Calculated properties

formula; symmetry; functional; result
TiNb2C3; P-3m1, no. 164; PBEsol; calculated band gap 0.00 eV
ZnF2; Fd-3m; PBE; magnetic moment 0.00 μB per atom